First-principles data

[SCAN+rVV10] Ta3WCo8 [R3m], no spin (remark: doubtful: it includes the strain energy of another functional's geometry): ΔE vs. the FM-initialized calculation = 55.68 meV per Co atom
[r2SCAN+rVV10] Nb2CoAl4 [Cm], spins alternating (110) planes (remark: doubtful: it includes the strain energy of another functional's geometry): ΔE vs. the FM-initialized calculation = -21.67 meV per Co atom